formula & symmetry & theory & remark & net moment [μB per formula unit] \\
\hline
Ba2SiAs4 & I-42d & r2SCAN & - & 0.00 \\
Co5Pt2PdNi2 & P4/mmm & r2SCAN & another spin order may be lower & 12.36 \\
YThP2 & P4/nmm & r2SCAN & - & 0.00 \\
NaSbSe2 & C2/c & HSE06 & - & 0.00 \\
Yb5Ru19P12 & P-62m & r2SCAN & - & 2.80 \\
La2CuNiO5 & P2/c & r2SCAN+U & - & 0.00 \\
Cu3Co2Ni & P4/mmm & PBE & another spin order may be lower & 3.58 \\
AgSbS2 & Fd-3m & r2SCAN & - & 0.00 \\
Mn2CoNiGe2 & Pmc21 & r2SCAN & - & 8.54 \\
Bi2NiMnO6 & C2/c & r2SCAN+U & - & 5.0 \\
RbAuBr4 & P21/c & PBEsol & - & 0.00 \\
Li2SO4 & P21/c & r2SCAN+rVV10 & - & 0.00 \\
GeO2 & Fddd & HSE06 & - & 0.00 \\
CrFeBi2 & P-3m1 & optB88-vdW & another spin order may be lower & 4.33 \\
VSn3S6Se2 & C2 & HSE06 & another spin order may be lower & 1.00 \\
Mn3Fe3GaGe & P4mm & WC & another spin order may be lower & 12.07 \\